{"compound": "Li₃In₃RhO₈", "space_group": "R-3m", "method": "r2SCAN meta-GGA", "basal-plane hole effective mass [m_0]": 6.3, "hole effective mass along [001] [m_0]": 27}
{"compound": "KMgH9C2O10", "space_group": "P-1", "method": "r2SCAN meta-GGA", "mh at 44° to [100] [m_0]": 11, "m* of holes at 44° from the normal to (100) [m_0]": 33}
{"compound": "C₈H₇ClO", "space_group": "P2₁2₁2₁", "method": "r2SCAN+rVV10", "b-axis hole mass mh,b [m_0]": 2.4, "a-axis hole effective mass [m_0]": 8.9}
{"compound": "LiB2PO6", "space_group": "C2/c", "method": "r2SCAN meta-GGA", "mh at 8° to the (001) plane normal [m_0]": 1.3, "mh at 8° to [100] [m_0]": 2.4, "b-axis hole mass mh,b [m_0]": 2.9}
{"compound": "KRuTeO₆", "space_group": "P312", "method": "r2SCAN meta-GGA", "basal-plane hole effective mass [m_0]": 7.7}
{"compound": "SrZrGeO₅", "space_group": "C2/c", "method": "r2SCAN meta-GGA", "hole effective mass along [001] [m_0]": 0.38, "b-axis hole mass mh,b [m_0]": 50}
{"compound": "ferroelectric RDP", "method": "r2SCAN meta-GGA", "b-axis hole mass mh,b [m_0]": 7.8, "hole effective mass along [001] [m_0]": 11, "a-axis hole effective mass [m_0]": 42}
{"compound": "C₂₁H₁₄O₅", "space_group": "P-1", "method": "r2SCAN+rVV10", "hole effective mass mh* at 6° to the [01−1] axis [m_0]": 3.2, "mh at 10° to [100] [m_0]": 5.2, "hole effective mass mh* at 27° from the b* axis [m_0]": 48}